Calculated properties

- C22H18CuN10O14S4 in P-1: r2SCAN+rVV10 μ_Cu 0.66 μ_B
- ZrOS in P213, holes: r2SCAN+SOC maximum power factor divided by relaxation time at room temperature 9.3 ×10¹⁰ W/(m K² s), maximum power factor divided by relaxation time at 600 K 28 ×10¹⁰ W/(m K² s), maximum power factor divided by relaxation time at 900 K 44 ×10¹⁰ W/(m K² s)
- V$_9$Cr$_3$Ni$_4$ in P4/mmm: r²SCAN (remark: the magnetic order is undecided) total magnetic moment per atom 0.01 μ_B/atom
- MgSnSb in Cm: r2SCAN+rVV10 N(E$_F$) with SOC 0.03 per eV per atom
- Li$_3$EuMnN$_3$ in R$\bar{3}$: r²SCAN n-type DOS effective mass 5.7 m_e, effective conduction band density of states (300 K) 3.4e+20 per cm³, separation between the lowest conduction band and the next one of the same spin 0.02 eV, energy separation to the opposite-spin conduction band minimum 0.10 eV, effective mass of holes 13 m_e, m$_{dh}$* 18 m_e
- Zr$_5$Sn in Cmmm: r²SCAN elastic stiffness constant C$_{44}$ 49.5 GPa, elastic stiffness constant C$_{55}$ 83.9 GPa, elastic stiffness constant C$_{66}$ 46.5 GPa
- CuTi$_2$As$_3$ in P$\bar{4}$m2, with the lattice vectors of CuHf$_2$As$_3$: HSE06 lowest optical phonon frequency at Γ (imaginary shown as negative) 60.20 cm-1
- CsYMo$_2$O$_8$ in P2/c: r²SCAN shear elastic modulus 15.6 GPa, elastic modulus (E) 41.2 GPa, Poisson ratio (ν) 0.32, mass density 4.63 g/cm^3, incompressibility K 35.8 GPa, universal elastic anisotropy index 1.8
- TiPd$_{14}$Sn in P4/mmm, 119Sn Mössbauer effect: r²SCAN Sn isomer shift relative to CaSnO$_3$ or SnO$_2$ 1.38 mm/s, Sn quadrupole splitting 0.17 mm/s, Sn-site V$_{zz}$ -2.04 ×10²¹ V/m², EFG asymmetry parameter η at the Sn site 0.00
- LiAgUBr$_6$ in Pnn2: r2SCAN+U shifted to the HSE06 gap static index of refraction (electronic only) 1.96, high-frequency dielectric constant 3.85, refractive index at 589 nm 2.04, birefringence in the long-wavelength limit 0.022, optical anisotropy Δn (589 nm) 0.028, photon energy hν at the 1 per micron onset of direct absorption 2.74 eV
- Nb4Rh5In in P4/mmm: r²SCAN shear elastic modulus 83.5 GPa, elastic modulus (E) 222 GPa, Poisson ratio (ν) 0.33, mass density 10.5 g/cm^3, incompressibility K 220 GPa, universal elastic anisotropy index 0.65
- Zr4NiZn in I422: r²SCAN absolute value of the nuclear quadrupole coupling constant of nickel 1.30 MHz, highest zero-field quadrupole resonance frequency of the Ni nuclei 0.651 MHz, Zn-site V$_{zz}$ 2.41 ×10²¹ V/m², EFG asymmetry parameter η at the Zn site 0.00, absolute value of the nuclear quadrupole coupling constant of zinc 7.11 MHz, highest zero-field quadrupole resonance frequency of the Zn nuclei 2.13 MHz
- ordered Mg$_2$PtGe$_{0.5}$Si$_{0.5}$ in P$\bar{6}$m2: r²SCAN CIE L* 76, a* value -1, CIE 1976 b* coordinate 2, C*$_{ab}$ 2
- Li$_2$IrSi$_3$ in P6$_3$/mmc: r²SCAN resistivity ρ at 300 K 32.0 μΩ-cm
- Sn$_3$O$_4$ in P2$_1$/c, p-type transport: r2SCAN+SOC S (600 K, doping 1e+18 cm⁻³) 740 uV/K, S (600 K, doping 1e+19 cm⁻³) 542 uV/K, S (600 K, doping 1e+20 cm⁻³) 343 uV/K, S (600 K, doping 1e+21 cm⁻³) 148 uV/K
- TlAlTe$_2$ in I4/mcm: r2SCAN+rVV10 calculated smallest same-k valence-to-conduction gap with SOC 0.68 eV
- monoclinic BiScO$_3$, Sc 2p3/2 level: HSE06 electron binding energy with the valence band edge E$_v$ taken as zero 398.11 eV
- KGaGe in P6$_3$/mmc, with the lattice vectors of KGaSi: LDA lowest optical phonon frequency at Γ (imaginary shown as negative) 43.57 cm-1
- CaCoP in P4/nmm: r2SCAN+SOC magnetocrystalline anisotropy K -0.31 MJ/m³, magnetocrystalline anisotropy energy -0.11 meV per magnetic atom, magnetic polarization J (spin only) 0.11 T
- Ba$_2$Al$_7$Si in P$\bar{4}$m2: r²SCAN interband imaginary permittivity ε″ at 3 eV 17, interband imaginary permittivity ε″ at 5 eV 4.4
- Nb$_2$Co$_2$Ir in P4/mbm: r2SCAN+SOC μ$_{orb}$ of Nb (spins ∥ c) -0.004 μ_B, orbital moment of Nb for a-axis magnetisation 0.001 μ_B, orbital moment of Co for a-axis magnetisation 0.045 μ_B
- Sn$_2$GeSSe$_5$ in P3m1: HSE06 calculated E$_g$^dir 1.070 eV
- NaAgAs$_2$O$_6$ in C2/c: r²SCAN energy above hull (E$_{hull}$) 18 meV per atom, energy of cohesion 3.97 eV per atom, mass density 4.57 g/cm^3
- ZnCoPu$_2$O$_8$ in Cmmm: r2SCAN+U number of 5f electrons per plutonium atom in filled states 4.7, mean energy of the filled plutonium 5f states measured from the valence band edge -2.12 eV, number of 2p electrons per oxygen atom in filled states 4.6, mean energy of the filled oxygen 2p states measured from the valence band edge -3.04 eV